{"formula": "Ga₂ZnRu₃", "sg": "P4/mmm", "xc": "PET-OMat-S (machine-learned potential)", "cell volume (6 atoms) [Å³]": 83.40}
{"formula": "molybdenum diselenide", "sg": "P-3m1", "xc": "rev-vdW-DF2", "unit-cell volume [Å³]": 60.90, "number of atoms in the cell": 3, "volume per atom [Å³]": 20.30}
{"formula": "Ga2Al2Se5S", "sg": "Cm", "xc": "DFT-PBEsol", "volume of the unit cell [Å³]": 429.7, "number of atoms in the cell": 20}
{"formula": "Sc₂AsPO₆", "sg": "R3m", "xc": "DFT (r2SCAN)", "volume of the unit cell (hexagonal axes, Z = 3) [Å³]": 433.6}
{"formula": "thallium bismuth selenide", "sg": "R-3m", "xc": "r2SCAN+rVV10", "cell volume (hexagonal axes, Z = 3) [Å³]": 353.8}
{"formula": "CsMo2O2(PO4)(P2O7)", "sg": "P2/c", "xc": "r2SCAN+U", "volume of the conventional unit cell (38 atoms) [Å³]": 575.7}
{"formula": "TaSrN₂", "sg": "R-3m", "xc": "DFT (r2SCAN)", "conventional cell volume (hexagonal axes) [Å³]": 158.1, "number of atoms in the cell": 12}
{"formula": "IrMo", "sg": "R-3m", "xc": "DFT (r2SCAN)", "volume of the conventional unit cell (hexagonal axes, Z = 3) [Å³]": 89.23}